Q: What does r²SCAN+U give for Cs2BaNpO5 in Immm?
A: The principal component of the electric field gradient at the cesium site is -17.6 ×10²¹ V/m², the asymmetry parameter of the electric field gradient at Cs is 0.03, the absolute value of the nuclear quadrupole coupling constant of cesium is 1.46 MHz, the highest nuclear quadrupole resonance frequency of cesium is 0.312 MHz, the principal component of the electric field gradient at the barium site is 15.7 ×10²¹ V/m² and the asymmetry parameter of the electric field gradient at Ba is 0.30.

Q: What does r2SCAN give for IrSn4 in Ccce?
A: The principal component of the electric field gradient at the tin site is 12.1 ×10²¹ V/m² and the asymmetry parameter of the electric field gradient at Sn is 0.70.

Task: estimate the r2SCAN result for hexagonal PbTaS2 in P6_3/mmc.
Answer: principal component of the electric field gradient at the lead site 44.4 ×10²¹ V/m², asymmetry parameter of the electric field gradient at Pb 0.00, principal component of the electric field gradient at the tantalum site -9.86 ×10²¹ V/m², asymmetry parameter of the electric field gradient at Ta 0.00, absolute value of the nuclear quadrupole coupling constant of tantalum 756 MHz and highest nuclear quadrupole resonance frequency of tantalum 162 MHz

Q: What does r²SCAN+U+rVV10 give for hexagonal RbCoBr3 in P6_3/mmc?
A: The principal component of the electric field gradient at the rubidium site is 1.59 ×10²¹ V/m², the asymmetry parameter of the electric field gradient at Rb is 0.00, the absolute value of the nuclear quadrupole coupling constant of rubidium is 5.14 MHz, the highest nuclear quadrupole resonance frequency of rubidium is 2.57 MHz, the principal component of the electric field gradient at the cobalt site is 8.13 ×10²¹ V/m² and the asymmetry parameter of the electric field gradient at Co is 0.00.

Q: What does r2SCAN give for tetragonal Ba2BeN2 in I4/mmm?
A: The principal component of the electric field gradient at the barium site is 17.2 ×10²¹ V/m², the asymmetry parameter of the electric field gradient at Ba is 0.00, the absolute value of the nuclear quadrupole coupling constant of barium is 98.2 MHz, the highest nuclear quadrupole resonance frequency of barium is 49.1 MHz, the principal component of the electric field gradient at the beryllium site is -1.64 ×10²¹ V/m² and the asymmetry parameter of the electric field gradient at Be is 0.00.

Task: estimate the r2SCAN result for tetragonal ZrTi3As2 in I4mm.
Answer: principal component of the electric field gradient at the zirconium site -6.80 ×10²¹ V/m², asymmetry parameter of the electric field gradient at Zr 0.00, absolute value of the nuclear quadrupole coupling constant of zirconium 28.9 MHz and highest nuclear quadrupole resonance frequency of zirconium 8.68 MHz

Task: estimate the r2SCAN result for tetragonal Ba2Pt4InAs3 in P-4m2.
Answer: principal component of the electric field gradient at the barium site 2.10 ×10²¹ V/m², asymmetry parameter of the electric field gradient at Ba 0.97, absolute value of the nuclear quadrupole coupling constant of barium 12.0 MHz, highest nuclear quadrupole resonance frequency of barium 6.86 MHz, principal component of the electric field gradient at the indium site -5.30 ×10²¹ V/m² and asymmetry parameter of the electric field gradient at In 0.00

Task: estimate the r²SCAN+rVV10 result for monoclinic Cs2Rb3InI6 in C2/m.
Answer: principal component of the electric field gradient at the cesium site 0.22 ×10²¹ V/m², asymmetry parameter of the electric field gradient at Cs 0.82, absolute value of the nuclear quadrupole coupling constant of cesium 0.018 MHz, highest nuclear quadrupole resonance frequency of cesium 0.004 MHz, principal component of the electric field gradient at the indium site -0.59 ×10²¹ V/m² and asymmetry parameter of the electric field gradient at In 0.22

Task: estimate the r²SCAN+rVV10 result for triclinic C32H32N2O2 in P-1.
Answer: principal component of the electric field gradient at the oxygen site 16.4 ×10²¹ V/m², asymmetry parameter of the electric field gradient at O 0.63, absolute value of the nuclear quadrupole coupling constant of oxygen 10.2 MHz, highest nuclear quadrupole resonance frequency of oxygen 2.86 MHz, principal component of the electric field gradient at the nitrogen site -7.69 ×10²¹ V/m² and asymmetry parameter of the electric field gradient at N 0.11

Q: What does r2SCAN give for monoclinic Eu2GeO5 in C2/c?
A: The principal component of the electric field gradient at the germanium site is 3.84 ×10²¹ V/m², the asymmetry parameter of the electric field gradient at Ge is 0.88, the absolute value of the nuclear quadrupole coupling constant of germanium is 18.2 MHz and the highest nuclear quadrupole resonance frequency of germanium is 2.84 MHz.

Task: estimate the r2SCAN result for Er2Pd2Pb in P4/mbm.
Answer: principal component of the electric field gradient at the palladium site 11.0 ×10²¹ V/m², asymmetry parameter of the electric field gradient at Pd 0.37, absolute value of the nuclear quadrupole coupling constant of palladium 175 MHz, highest nuclear quadrupole resonance frequency of palladium 51.3 MHz, principal component of the electric field gradient at the lead site 19.9 ×10²¹ V/m² and asymmetry parameter of the electric field gradient at Pb 0.00

Q: What does r²SCAN+rVV10 give for rhombohedral Cr3RhTe8 in R-3m?
A: The principal component of the electric field gradient at the chromium site is -0.92 ×10²¹ V/m², the asymmetry parameter of the electric field gradient at Cr is 0.64, the absolute value of the nuclear quadrupole coupling constant of chromium is 3.34 MHz, the highest nuclear quadrupole resonance frequency of chromium is 1.78 MHz, the principal component of the electric field gradient at the rhodium site is -2.29 ×10²¹ V/m² and the asymmetry parameter of the electric field gradient at Rh is 0.02.

Q: What does r2SCAN give for tetragonal SrPdAgGa2 in I-4m2?
A: The principal component of the electric field gradient at the strontium site is -1.76 ×10²¹ V/m², the asymmetry parameter of the electric field gradient at Sr is 0.00, the absolute value of the nuclear quadrupole coupling constant of strontium is 12.9 MHz, the highest nuclear quadrupole resonance frequency of strontium is 2.16 MHz, the principal component of the electric field gradient at the palladium site is 5.42 ×10²¹ V/m² and the asymmetry parameter of the electric field gradient at Pd is 0.00.

Task: estimate the r2SCAN result for hexagonal Pd2InGa in P6_3/mmc.
Answer: principal component of the electric field gradient at the palladium site -6.97 ×10²¹ V/m², asymmetry parameter of the electric field gradient at Pd 0.00, absolute value of the nuclear quadrupole coupling constant of palladium 111 MHz, highest nuclear quadrupole resonance frequency of palladium 33.4 MHz, principal component of the electric field gradient at the indium site 2.85 ×10²¹ V/m² and asymmetry parameter of the electric field gradient at In 0.00

Q: What does r2SCAN give for cubic TlTe2O6 in Fd-3m?
A: The principal component of the electric field gradient at the thallium site is 0.00 ×10²¹ V/m², the principal component of the electric field gradient at the tellurium site is -6.40 ×10²¹ V/m², the asymmetry parameter of the electric field gradient at Te is 0.00, the principal component of the electric field gradient at the oxygen site is 15.3 ×10²¹ V/m², the asymmetry parameter of the electric field gradient at O is 0.38 and the absolute value of the nuclear quadrupole coupling constant of oxygen is 9.49 MHz.

Q: What does r²SCAN+U give for rhombohedral NiAl2GeO6 in R3?
A: The principal component of the electric field gradient at the nickel site is 0.081 ×10²¹ V/m², the asymmetry parameter of the electric field gradient at Ni is 0.00, the absolute value of the nuclear quadrupole coupling constant of nickel is 0.319 MHz, the highest nuclear quadrupole resonance frequency of nickel is 0.159 MHz, the principal component of the electric field gradient at the germanium site is 1.28 ×10²¹ V/m² and the asymmetry parameter of the electric field gradient at Ge is 0.00.